DFT results

Q: What does PET-OMAD-S (machine-learned potential) give for rhombohedral In2Ga3P3As2 (space group R3m)?
A: The unit-cell volume (hexagonal axes) is 697.7 Å³ and the number of formula units Z is 3.

Task: estimate the r2SCAN result for ScGa2AlO6 (space group R3).
Answer: unit-cell volume (hexagonal axes) 294.0 Å³, number of atoms in the cell 30 and volume per atom 9.800 Å³

Task: estimate the PET-MAD-S 1.6 (machine-learned potential) result for pyrite-type PtSb2 (space group Pa-3).
Answer: unit-cell volume (12 atoms) 276.7 Å³

Q: What does PBE give for orthorhombic Ti3NbSb2 (space group Immm)?
A: The unit-cell volume (12 atoms) is 231.0 Å³ and the volume per atom is 19.25 Å³.

Task: estimate the r2SCAN+D3 result for AsCl5 (space group P1).
Answer: unit-cell volume (Z = 2) 379.7 Å³

Task: estimate the PBEsol result for VSi2 (space group I4/mmm).
Answer: unit-cell volume 75.04 Å³, number of atoms in the cell 6 and volume per atom 12.51 Å³

Task: estimate the PBEsol result for orthorhombic SnSi5Ge6 (space group Pmm2).
Answer: unit-cell volume 269.5 Å³ and number of formula units Z 1

Task: estimate the r2SCAN+U result for monoclinic CuAlF5 (space group C2/c).
Answer: unit-cell volume (28 atoms) 315.3 Å³

Q: What does r2SCAN give for SnPtNi6 (space group P4/mmm)?
A: The unit-cell volume (Z = 2) is 195.9 Å³.

Q: What does PET-OMAD-S+D3(BJ) (machine-learned potential) give for LaOF (space group F-43m)?
A: The unit-cell volume (Z = 4) is 189.5 Å³.

Q: What does PBEsol give for cubic LuZrPt4 (space group F-43m)?
A: The unit-cell volume is 417.5 Å³, the number of formula units Z is 4 and the volume per atom is 17.39 Å³.

Task: estimate the r2SCAN result for Tl3Ga5O12 (space group Ia-3d).
Answer: unit-cell volume 1877 Å³ and number of formula units Z 8

Task: estimate the SOGGA11 result for InB3P2Sb2 (space group C2).
Answer: unit-cell volume 282.9 Å³ and number of formula units Z 2

Task: estimate the PBE result for orthorhombic In2SeS (space group Pmn2_1).
Answer: unit-cell volume 220.6 Å³ and number of formula units Z 2

Q: What does MACE-MPA-0 (machine-learned potential) give for rhombohedral LuGaAl2O6 (space group R3)?
A: The unit-cell volume (hexagonal axes, Z = 3) is 304.3 Å³.

Q: What does MACE-MPA-0 (a learned potential that was trained on PBE), at its own relaxed structure and not DFT's give for cubic Ni2TiSn (space group Fm-3m)?
A: The unit-cell volume is 228.3 Å³ and the number of formula units Z is 4.

Task: estimate the r2SCAN result for monoclinic Hf2TaC3 (space group C2/m).
Answer: unit-cell volume 143.4 Å³ and number of formula units Z 2

Task: estimate the LDA result for tetragonal CrTiCN (space group P4/mmm) (remark: not the ground state).
Answer: unit-cell volume (4 atoms) 35.11 Å³

Q: What does r2SCAN give for hexagonal Mg14FeSb (space group P-6m2)?
A: The unit-cell volume is 346.7 Å³ and the number of atoms in the cell is 16.

Q: What does r2SCAN give for rhombohedral Ca2Sc8Pt9 (space group R-3m)?
A: The unit-cell volume (hexagonal axes, Z = 3) is 1092 Å³.

Q: What does mBEEF give for stannite copper zinc germanium selenide (space group I-42m)?
A: The unit-cell volume (16 atoms) is 351.7 Å³.

Q: What does r2SCAN give for tetragonal CuBe2GaTe4 (space group I-4)?
A: The unit-cell volume is 397.3 Å³, the number of formula units Z is 2 and the volume per atom is 24.83 Å³.

Q: What does PBEsol give for AuIn2 (space group Fm-3m)?
A: The unit-cell volume is 277.5 Å³ and the number of formula units Z is 4.

Q: What does PBE give for Pb2TiSnO6 (space group Amm2)?
A: The unit-cell volume (20 atoms) is 276.2 Å³.